Calculated properties

| Crystal | Symmetry | Method | Result |
|---|---|---|---|
| Cs2NiF5 | #123 | DFT-r2SCAN | volume of the conventional unit cell (Z = 1) 166.7 Å³; volume per atom 20.84 Å³ |
| RbAu3Se2 | #164 | revPBE | volume of the conventional unit cell 198.5 Å³; number of atoms in the cell 6 |
| Li5Ni4GaTi2O12 | #5 | DFT-r2SCAN | volume of the conventional unit cell (Z = 2) 421.9 Å³ |
| IrGaSn | P4/nmm | DFT-r2SCAN | volume of the conventional unit cell (6 atoms) 115.3 Å³ |
| Mn2NiZn | #123 | DFT-PBE | volume of the conventional unit cell 52.63 Å³; number of atoms in the cell 4; volume per atom 13.16 Å³ |
| elemental silicon | - | PET-OMat-S (machine-learned potential) | volume of the conventional unit cell 163.4 Å³; number of atoms in the cell 8; volume per atom 20.42 Å³ |
| K3PtAs | #63 | r2SCAN+rVV10 | volume of the conventional unit cell 638.6 Å³; number of formula units Z 4 |
| Ga5N2As3 | #160 | DFT-r2SCAN | volume of the conventional unit cell (hexagonal axes) 537.9 Å³; number of atoms in the cell 30 |
| mercury(II) telluride | #136 | DFT (LDA) | volume of the conventional unit cell (Z = 4) 281.8 Å³ |
| La2Fe3Sn5 | #2 | DFT-r2SCAN | volume of the conventional unit cell (80 atoms) 1894 Å³ |
| YCoB2O6 | #60 | r2SCAN+U | volume of the conventional unit cell (Z = 4) 360.8 Å³ |
| Rb2InGaS4 | #10 | optPBE-vdW | volume of the conventional unit cell 198.1 Å³; number of formula units Z 1 |